Calculated properties

IGZO (InGaZnO4) [P2/m], Si–Sn defect pair (Si_Ga–Sn_Ga), ordered alloy by hybrid DFT (HSE06) → net spin moment at charge +2 0 μB